First-principles data

When tetragonal As1 P2 Rb1 Zn4 (P4/mmm) is calculated with r²SCAN shifted to the HSE06 gap, the refractive index at long wavelengths is 3.04, the electronic permittivity is 9.23, the refractive index at 589 nm is 3.46, the birefringence at long wavelengths is 0.097, the birefringence at 589 nm is 0.141 and the onset of direct absorption at 1 per μm is 2.21 eV.
We ran DFT-r2SCAN on mu-Mo$_{6}$Fe$_{7}$ and found that its largest atomic moment is 2.71 μB, its magnetisation is 0.00 T, its size of the spin polarisation at Fermi level is 0.00 % and its lead of parallel spins over the best other order is -25 meV per magnetic atom.
When monoclinic In2 N4 Sr3 (C2/c) is calculated with DFT-r2SCAN, the energy above hull is 110 meV/atom, the cohesive energy is 3.79 eV/atom and the density is 5.69 g/cm³.
We ran DFT-r2SCAN on the (001) facet of orthorhombic Ir2 La1 Si1 (Cmcm) (top layer Ir2 La1 Si1, then Ir2 La1 Si1) and found that its surface energy is 1.81 J/m2.
We ran DFT-r2SCAN on orthorhombic Mo1 O2 (Pnma) and found that its density is 6.57 g/cm³, its energy above competing phases is 6 meV/atom and its cohesive energy is 5.87 eV/atom. In the lab, Mo1 O2 (monoclinic, P21/c) shows a density of 6.34 g/cm³ and a cohesive energy of 5.9898 eV per atom (0 K).
We ran r²SCAN with HSE06 band edges on Al on Ca's site in CaAl2O4 (P21/m) and found that its transition level above valence band (+1/0) is 4.89 eV, its transition level below conduction band (+1/0) is 2.00 eV, its transition level above valence band (0/-1) is 5.35 eV, its transition level below conduction band (0/-1) is 1.53 eV, its transition level above valence band (-1/-2) is 6.56 eV and its transition level below conduction band (-1/-2) is 0.33 eV.
We ran r²SCAN+rVV10 on rhombohedral In3 Se4 (R-3m) and found that its unscreened plasma energy of free electrons is 3.38 eV, its least unscreened plasma energy over polarisations is 1.20 eV, its lowest plasmon is 15.51 eV, its interband onset is 1.11 eV, its sunlight absorbed by an opaque piece is 62 % and its daylight through a 10 nm film is 60 %.
When Zr3MoN5 (Pmc21) is calculated with DFT-r2SCAN, the volume is 11.7 Å³/atom.
When Sr2CaS3 (Immm) is calculated with r²SCAN+rVV10, the electron mass (along a) is 0.42 m_e, the electron mass (along c) is 0.42 m_e and the electron mass (along b) is 0.43 m_e.
When epsilon-Mg$_{2}$(PO$_{4}$)(OH) is calculated with DFT-r2SCAN, the formation energy is -2.59 eV/atom.
We ran DFT-r2SCAN on monoclinic In5 Pt2 Zr4 (P2/m) and found that its mean interband ε2 from 800 to 2500 nm is 37.
We ran DFT-r2SCAN on Ti3Pd4Zn4 (Immm) and found that its electrons per atom (filled shells, Ti 3d) is 2.9, its band centre from the Fermi level (filled shells, Ti 3d) is -2.16 eV, its electrons per atom (filled shells, Pd 4d) is 9.3, its band centre from the Fermi level (filled shells, Pd 4d) is -3.93 eV, its electrons per atom (filled shells, Zn 3d) is 10 and its band centre from the Fermi level (filled shells, Zn 3d) is -7.76 eV.